Simulation summary

| Formula | Symmetry | Method | Permittivity at 633 nm (ε1) | Permittivity at 633 nm (ε2) |
|---|---|---|---|---|
| Sr3CaSn12 | P4/mmm | r2SCAN | -31 | 20 |
| BaCu2Si | Pmmn | r2SCAN | -1.3 | 14 |